Crystal & Symmetry & Functional & Result \\
\hline
Na2Al(OH)4Cl & P4/nmm & r2SCAN & avg. on-site spring constant k of Na 46 N/m; avg. on-site spring constant k of Al 477 N/m; avg. on-site spring constant k of O 409 N/m; avg. on-site spring constant k of H 276 N/m; avg. on-site spring constant k of Cl 40 N/m \\
VAs & Cmcm & r2SCAN & avg. on-site spring constant k of V 159 N/m; avg. on-site spring constant k of As 174 N/m \\
W$_{2}$NaK$_{3}$O$_{8}$ & C2/c, no. 15 & r2SCAN & avg. on-site spring constant k of K 38 N/m; avg. on-site spring constant k of Na 50 N/m; avg. on-site spring constant k of W 1084 N/m; avg. on-site spring constant k of O 265 N/m \\
Mg$_{2}$CaTeO$_{6}$ & R3, no. 146 & r2SCAN & avg. on-site spring constant k of Ca 166 N/m; avg. on-site spring constant k of Mg 162 N/m; avg. on-site spring constant k of Te 760 N/m; avg. on-site spring constant k of O 226 N/m \\
MgRuSn4 & I4/mcm & r2SCAN & avg. on-site spring constant k of Mg 76 N/m; avg. on-site spring constant k of Ru 139 N/m; avg. on-site spring constant k of Sn 108 N/m \\
monoclinic TaS3 & P21/m & r2SCAN+rVV10 & avg. on-site spring constant k of Ta 286 N/m; avg. on-site spring constant k of S 172 N/m \\
δ′-dititanium nitride & I4$_{1}$/amd, no. 141 & r2SCAN & avg. on-site spring constant k of Ti 231 N/m; avg. on-site spring constant k of N 272 N/m \\
Sr2Fe2OS2F2 & I4/mmm & r2SCAN & avg. on-site spring constant k of Sr 106 N/m; avg. on-site spring constant k of Fe 105 N/m; avg. on-site spring constant k of O 146 N/m; avg. on-site spring constant k of S 89 N/m; avg. on-site spring constant k of F 83 N/m \\
KNdTe4 & P4/nbm & r2SCAN+rVV10 & avg. on-site spring constant k of K 27 N/m; avg. on-site spring constant k of Nd 105 N/m; avg. on-site spring constant k of Te 82 N/m \\
Mo3B2 & P4/mbm & r2SCAN & avg. on-site spring constant k of Mo 247 N/m; avg. on-site spring constant k of B 178 N/m \\
barium monoferrite & Cmc2$_{1}$, no. 36 & r2SCAN+U & avg. on-site spring constant k of Ba 86 N/m; avg. on-site spring constant k of Fe 351 N/m; avg. on-site spring constant k of O 194 N/m \\
TlSc$_{3}$B & Pm$\bar{3}$m, no. 221 & r2SCAN & avg. on-site spring constant k of Sc 101 N/m; avg. on-site spring constant k of Tl 50 N/m; avg. on-site spring constant k of B 146 N/m \\
LiH$_{2}$F$_{3}$ & Pnma, no. 62 & r2SCAN+rVV10 & avg. on-site spring constant k of Li 58 N/m; avg. on-site spring constant k of H 168 N/m; avg. on-site spring constant k of F 192 N/m \\
Al$_{4}$C$_{2}$SeS & I$\bar{4}$, no. 82 & r2SCAN & avg. on-site spring constant k of Al 220 N/m; avg. on-site spring constant k of C 303 N/m; avg. on-site spring constant k of Se 172 N/m; avg. on-site spring constant k of S 150 N/m \\
W3MoTe2Se6 & P-6m2 & r2SCAN+rVV10 & avg. on-site spring constant k of W 350 N/m; avg. on-site spring constant k of Mo 299 N/m; avg. on-site spring constant k of Te 182 N/m; avg. on-site spring constant k of Se 197 N/m \\
magnesium oxide & Ibam, no. 72 & r2SCAN & avg. on-site spring constant k of Mg 208 N/m; avg. on-site spring constant k of O 209 N/m \\
PrKSiSe$_{4}$ & P2$_{1}$, no. 4 & r2SCAN+rVV10 & avg. on-site spring constant k of K 23 N/m; avg. on-site spring constant k of Pr 111 N/m; avg. on-site spring constant k of Si 259 N/m; avg. on-site spring constant k of Se 116 N/m \\
NpCuCsS$_{3}$ & Cmcm, no. 63 & r2SCAN+rVV10 & avg. on-site spring constant k of Cs 34 N/m; avg. on-site spring constant k of Cu 77 N/m; avg. on-site spring constant k of Np 213 N/m; avg. on-site spring constant k of S 112 N/m \\
BiAlNi$_{2}$Zr$_{2}$ & I$\bar{4}$2d, no. 122 & r2SCAN & avg. on-site spring constant k of Zr 176 N/m; avg. on-site spring constant k of Ni 138 N/m; avg. on-site spring constant k of Al 127 N/m; avg. on-site spring constant k of Bi 179 N/m \\
Hg$_{3}$Te$_{2}$Cl$_{2}$ & I2$_{1}$3, no. 199 & r2SCAN+rVV10 & avg. on-site spring constant k of Hg 84 N/m; avg. on-site spring constant k of Te 123 N/m; avg. on-site spring constant k of Cl 26 N/m \\
sudovikovite (platinum diselenide) & - & r2SCAN+rVV10 & avg. on-site spring constant k of Pt 285 N/m; avg. on-site spring constant k of Se 157 N/m \\
RuP$_{2}$O$_{7}$ & P$\bar{1}$, no. 2 & r2SCAN & avg. on-site spring constant k of Ru 584 N/m; avg. on-site spring constant k of P 938 N/m; avg. on-site spring constant k of O 367 N/m \\
Lu$_{2}$CuS$_{2}$O$_{14}$Te$_{2}$ & P$\bar{1}$, no. 2 & r2SCAN & avg. on-site spring constant k of Lu 234 N/m; avg. on-site spring constant k of Cu 214 N/m; avg. on-site spring constant k of Te 464 N/m; avg. on-site spring constant k of S 1232 N/m; avg. on-site spring constant k of O 306 N/m \\
SmMnSbO & P4/nmm & r2SCAN & avg. on-site spring constant k of Sm 166 N/m; avg. on-site spring constant k of Mn 100 N/m; avg. on-site spring constant k of Sb 117 N/m; avg. on-site spring constant k of O 148 N/m \\
Ba3YIrO6 & R-3c & r2SCAN & avg. on-site spring constant k of Ba 109 N/m; avg. on-site spring constant k of Y 271 N/m; avg. on-site spring constant k of Ir 480 N/m; avg. on-site spring constant k of O 144 N/m \\
Ta$_{4}$FeNiO$_{12}$ & Cmmm, no. 65 & r2SCAN+U & avg. on-site spring constant k of Ni 159 N/m; avg. on-site spring constant k of Fe 146 N/m; avg. on-site spring constant k of Ta 448 N/m; avg. on-site spring constant k of O 229 N/m \\
InMnAg$_{2}$S$_{4}$ & I$\bar{4}$, no. 82 & r2SCAN & avg. on-site spring constant k of Ag 53 N/m; avg. on-site spring constant k of Mn 134 N/m; avg. on-site spring constant k of In 141 N/m; avg. on-site spring constant k of S 115 N/m \\
ordered Mg$_{0.75}$Cd$_{0.25}$O & Pmmm, no. 47 & r2SCAN & avg. on-site spring constant k of Mg 151 N/m; avg. on-site spring constant k of Cd 212 N/m; avg. on-site spring constant k of O 166 N/m \\
TiTl$_{2}$Cl$_{6}$ & Fm$\bar{3}$m, no. 225 & r2SCAN+rVV10 & avg. on-site spring constant k of Tl 16 N/m; avg. on-site spring constant k of Ti 198 N/m; avg. on-site spring constant k of Cl 74 N/m \\
beryllium chromite & Pnma, no. 62 & r2SCAN+U & avg. on-site spring constant k of Be 260 N/m; avg. on-site spring constant k of Cr 380 N/m; avg. on-site spring constant k of O 277 N/m \\
Cs5GeAs3 & Pnma & r2SCAN+rVV10 & avg. on-site spring constant k of Cs 29 N/m; avg. on-site spring constant k of Ge 165 N/m; avg. on-site spring constant k of As 77 N/m \\
MgBi$_{2}$S$_{4}$ & C2/m, no. 12 & r2SCAN & avg. on-site spring constant k of Bi 112 N/m; avg. on-site spring constant k of Mg 69 N/m; avg. on-site spring constant k of S 93 N/m \\